Ga2Al2SbPAs2 [Fmm2] | PBEsol | cell volume V 752.1 Å³ | number of formula units Z 4
HfB [Cmcm] | r2SCAN | unit cell volume (Z = 4) 103.3 Å³
IrAuIn2 [Fm-3m] | PET-MAD-S 1.6 (machine-learned potential) | cell volume 285.5 Å³ | number of atoms in the cell 16
Ir₄CuAl₃ [Pmmm] | SevenNet-0 (machine-learned potential) | unit cell volume (8 atoms) 110.0 Å³